{"formula": "PdNi3Y2As4", "sg": "P-4m2", "xc": "r2SCAN meta-GGA", "unscreened Drude plasma frequency ħω_p [eV]": 3.91, "lowest unscreened intraband plasma energy over electric-field directions [eV]": 3.11, "lowest plasmon energy [eV]": 17.62, "solar energy absorption of an opaque layer [%]": 44, "visible light transmittance of a 10 nm film [%]": 27, "spectral width of the hyperbolic regime [eV]": 0.00}
{"formula": "VTaAg6S8", "sg": "P-4m2", "xc": "r²SCAN+rVV10", "Ag-projected mean phonon frequency [cm⁻¹]": 84, "Ta-projected mean phonon frequency [cm⁻¹]": 150, "V-projected mean phonon frequency [cm⁻¹]": 285, "S-projected mean phonon frequency [cm⁻¹]": 265}
{"formula": "TlFeO4C", "sg": "Pbcm", "xc": "r²SCAN+U", "largest atomic magnetic moment [μ_B]": 3.83, "magnetization [T]": 0.00, "min(E_non-FM) − EFM [meV per magnetic atom]": -110}
{"formula": "Mo2InCuO8", "sg": "C2/c", "case": "electron transport", "xc": "r²SCAN + spin-orbit coupling", "remark": "The undoped crystal's own electrons and holes change the coefficient by 10 μV/K or more up to 10¹⁹ per cm³ at 600 K and up to 10²⁰ at 900 K, and the second set's often at heavier doping and lower temperature too. Those values hang on the gap, and on giving electrons and holes the same relaxation time. r2SCAN usually makes a gap too narrow. HSE06 gives these bands a gap of 1.18 eV", "maximum PF/τ at room temperature [×10¹⁰ W/(m K² s)]": 12, "maximum PF/τ at 600 K [×10¹⁰ W/(m K² s)]": 22, "maximum PF/τ at 900 K [×10¹⁰ W/(m K² s)]": 26}